monoclinic Ca₄LaO(BO₃)₃ (lanthanum calcium oxyborate) (No. 8) / optB88-vdW / volume of the unit cell 466.2 Å³ / number of atoms in the cell 36 / volume per atom 12.95 Å³
tetragonal CuMgS₂ (No. 115) / DFT (PBE) / unit cell volume (Z = 1) 82.20 Å³
tetragonal Cu₃AuAl₄ (No. 123) / DFT (PBEsol) / cell volume V 109.8 Å³ / number of formula units Z 1
Tl2HgZnF6 (R-3) / HSE06 hybrid DFT / volume of the conventional unit cell (hexagonal axes) 492.0 Å³ / number of formula units Z 3
monoclinic SnSi₆C (No. 6) / GFN1-xTB (tight binding) / unit-cell volume 156.0 Å³ / number of atoms in the cell 8 / volume per atom 19.50 Å³
monoclinic Cd₂Mg₂HgZnS₆ (No. 8) / r²SCAN+D4 / cell volume (24 atoms) 558.1 Å³
Fe4CoNi3 (P4mm) / PET-OMat-S (machine-learned potential) / volume of the conventional unit cell 90.05 Å³ / number of atoms in the cell 8
tetragonal LiLaCu₂O₄ (No. 131) / r2SCAN meta-GGA / unit-cell volume 188.6 Å³ / number of atoms in the cell 16
triclinic Na₁₂V₄O₁₅(O₂) (No. 1) / r2SCAN meta-GGA / volume of the unit cell (Z = 1) 478.8 Å³ / volume per atom 14.51 Å³
monoclinic ordered Ga₀.₆In₀.₄P₀.₈Sb₀.₂ (No. 8) / optPBE-vdW / cell volume V 498.0 Å³ / number of atoms in the cell 20
Cu5Ni (P4/mmm) / DFT (PBEsol) / cell volume 66.93 Å³ / number of atoms in the cell 6 / volume per atom 11.15 Å³
hexagonal Ta₄Al₃ (No. 191) / r²SCAN+SOC / cell volume V 115.8 Å³ / number of atoms in the cell 7 / volume per atom 16.55 Å³